DFT results

| compound | symmetry | system | theory | result | expt. |
|---|---|---|---|---|---|
| strontium indium oxide | Fd-3m | - | r2SCAN | magnetization M 0.00 μB per atom | - |
| SiC7 | P-43m | +1% equibiaxial strain in (001) | GW (G₀W₀@PBE) | calculated smallest valence-to-conduction band gap at the same k-point 3.748 eV | - |
| titanium | Fm-3m | - | PBE | density of states within about 0.4 eV of the Fermi energy 1.696 states/eV per atom | - |
| NaSbSe2 | P2/c | - | G0W0 with spin-orbit coupling | calculated energy band gap 1.41 eV | NaSbSe2 (Fm-3m): band gap 1.3 eV (298 K, approximate) |